With PBEsol, we obtain for TaZrMo2P4 (Pmm2) a volume of the conventional unit cell (8 atoms) of 122.8 Å³ and a volume per atom of 15.35 Å³.
With PET-MAD-S 1.6 (machine-learned potential), we obtain for Zr5Al2C3 (R-3m, No. 166) a volume of the conventional unit cell (hexagonal axes, Z = 3) of 497.3 Å³ and a volume per atom of 16.58 Å³.
With PBEsol, we obtain for TaNbP2 (P-6, No. 174) a volume of the conventional unit cell of 211.6 Å³ and a number of formula units Z of 3.
Calculations on Gd2W2O9 (Pbcn, No. 60) with r2SCAN yield a volume of the conventional unit cell (Z = 4) of 693.2 Å³.
With PBE, we obtain for Hf2OS (P63/mmc, No. 194) a volume of the conventional unit cell of 115.4 Å³ and a number of formula units Z of 2.
Calculations on LaBr2I (P21/m, No. 11) with r2SCAN yield a volume of the conventional unit cell of 274.8 Å³, a number of formula units Z of 2 and a volume per atom of 34.35 Å³.
With r2SCAN, we obtain for BiNb6S8 (P-3) a volume of the conventional unit cell of 273.4 Å³ and a number of atoms in the cell of 15.
With r²SCAN+rVV10, we obtain for Li2BiSbSe4 (R-3m, No. 166) a volume of the conventional unit cell (hexagonal axes, 24 atoms) of 561.4 Å³.
With SevenNet-l3i5 (machine-learned potential), we obtain for TiNi3 (Pmmn, No. 59) a volume of the conventional unit cell of 93.48 Å³, a number of atoms in the cell of 8 and a volume per atom of 11.69 Å³.
Calculations on V3B2 (P4/mbm) with r2SCAN yield a volume of the conventional unit cell (10 atoms) of 97.70 Å³.
Calculations on Ga4GeSb2Se (I-4) with r2SCAN yield a volume of the conventional unit cell (16 atoms) of 419.8 Å³.
With r²SCAN+rVV10, we obtain for RbSnBrF2 (P21/m) a volume of the conventional unit cell of 260.3 Å³ and a number of formula units Z of 2.
With r2SCAN, we obtain for YZnAsO (P4/nmm) a volume of the conventional unit cell of 137.9 Å³, a number of formula units Z of 2 and a volume per atom of 17.23 Å³.
With r2SCAN, we obtain for V6Cr4MoIn (Immm, No. 71) a volume of the conventional unit cell of 320.2 Å³ and a number of formula units Z of 2.
With r2SCAN, we obtain for CuAlGe (F-43m) a volume of the conventional unit cell (12 atoms) of 189.8 Å³.
Calculations on CsIF (I4/mmm, No. 139) with LDA yield a volume of the conventional unit cell (Z = 4) of 366.6 Å³.